| formula | symmetry | theory | result | experimental value |
|---|---|---|---|---|
| SeS2 | P-3m1, #164 | rev-vdW-DF2 | mass per unit volume 3.77 g/cm³; decomposition energy (negative if stable) 206 meV per atom | - |
| CaNi5 | P6_3mc, #186 | r2SCAN | mass per unit volume 7.08 g/cm³; decomposition energy (negative if stable) 161 meV per atom; atomization energy per atom 4.14 eV atom⁻¹; density of states at the Fermi level 1.16 per eV per atom | CaNi5 (CaCu5 type, P6/mmm): density = 6.61 g/cm³ (calculated from lattice parameters) |
| KCrSe | Cmcm, #63 | r2SCAN | mass per unit volume 3.21 g/cm³; decomposition energy (negative if stable) 326 meV per atom; atomization energy per atom 2.90 eV atom⁻¹ | - |
| orthorhombic PdSi | - | PBE | mass per unit volume 7.42 g/cm³; decomposition energy (negative if stable) -22 meV per atom; atomization energy per atom 4.67 eV atom⁻¹; density of states at the Fermi level 0.27 per eV per atom | density = 7.69 g/cm³ |